First-principles data

CsCl-type LiTl | DFT (r2SCAN) | interband ε2 (0.5 eV): 32 | interband ε2 (0.75 eV): 46 | interband ε2 (1 eV): 46 | interband ε2 (1.25 eV): 16 | interband ε2 (1.5 eV): 7.9 | interband ε2 (2 eV): 3.0
hexagonal Dy12Re5C15 (space group P-62m, hexagonal) | DFT (r2SCAN) | interband ε2 (0.5 eV): 12 | interband ε2 (0.75 eV): 12 | interband ε2 (1 eV): 11 | interband ε2 (1.25 eV): 13 | interband ε2 (1.5 eV): 18 | interband ε2 (2 eV): 14
hexagonal Sc4GeC2Bi (space group P-6m2, hexagonal) | DFT (r2SCAN) | interband ε2 (0.5 eV): 16 | interband ε2 (0.75 eV): 13 | interband ε2 (1 eV): 11 | interband ε2 (1.25 eV): 17 | interband ε2 (1.5 eV): 22 | interband ε2 (2 eV): 16
orthorhombic Ag5Au2Al (space group Pbam, orthorhombic) | DFT (r2SCAN) | interband ε2 (0.5 eV): 124 | interband ε2 (0.75 eV): 52 | interband ε2 (1 eV): 26 | interband ε2 (1.25 eV): 12 | interband ε2 (1.5 eV): 7.6 | interband ε2 (2 eV): 7.8
rhombohedral Y3Pd8Au (space group R3m, rhombohedral) | DFT (r2SCAN) | interband ε2 (0.5 eV): 67 | interband ε2 (0.75 eV): 56 | interband ε2 (1 eV): 42 | interband ε2 (1.25 eV): 34 | interband ε2 (1.5 eV): 23 | interband ε2 (2 eV): 21
hexagonal Zr3RuRh2Ga3 (space group P-62m, hexagonal) | DFT (r2SCAN) | interband ε2 (3 eV): 22 | interband ε2 (5 eV): 14
orthorhombic Sr6Au5P (space group Immm, orthorhombic) | DFT (r2SCAN) | interband ε2 (3 eV): 6.5 | interband ε2 (5 eV): 5.2
VIrPtZn (space group P4mm) | DFT (r2SCAN) | interband ε2 (3 eV): 20 | interband ε2 (5 eV): 8.9
ZrV2Al4 (space group I4/mmm) | DFT (r2SCAN) | interband ε2 (3 eV): 13 | interband ε2 (5 eV): 12
hexagonal PbTaSe2 (space group P-6m2, hexagonal) | DFT (r2SCAN) | interband ε2 (3 eV): 9.8 | interband ε2 (5 eV): 12
LaPtCu4 (space group P-6m2) | DFT (r2SCAN) | interband ε2 (0.5 eV): 128 | interband ε2 (0.75 eV): 92 | interband ε2 (1 eV): 41 | interband ε2 (1.25 eV): 21 | interband ε2 (1.5 eV): 16 | interband ε2 (2 eV): 13
tetragonal Rb2RhBr2Cl4 (space group I4/mmm, tetragonal) | r²SCAN+rVV10 | interband ε2 (0.5 eV): 0.88 | interband ε2 (0.75 eV): 0.93 | interband ε2 (1 eV): 0.58 | interband ε2 (1.25 eV): 0.35 | interband ε2 (1.5 eV): 0.36 | interband ε2 (2 eV): 0.13
Li3N-type Na3N | DFT (r2SCAN) | interband ε2 (0.5 eV): 6.2 | interband ε2 (0.75 eV): 5.8 | interband ε2 (1 eV): 5.5 | interband ε2 (1.25 eV): 5.1 | interband ε2 (1.5 eV): 4.8 | interband ε2 (2 eV): 4.3
orthorhombic Ba5Te4I (space group Immm, orthorhombic) | r²SCAN+rVV10 | interband ε2 (0.5 eV): 0.71 | interband ε2 (0.75 eV): 0.24 | interband ε2 (1 eV): 0.11 | interband ε2 (1.25 eV): 0.06 | interband ε2 (1.5 eV): 0.05 | interband ε2 (2 eV): 0.06
tetragonal Mg3AgIn12 (space group P4/mmm, tetragonal) | DFT (r2SCAN) | interband ε2 (0.5 eV): 98 | interband ε2 (0.75 eV): 116 | interband ε2 (1 eV): 102 | interband ε2 (1.25 eV): 50 | interband ε2 (1.5 eV): 31 | interband ε2 (2 eV): 15
cubic Fe2IrGa (space group F-43m, cubic) | DFT (r2SCAN) | interband ε2 (3 eV): 20 | interband ε2 (5 eV): 9.0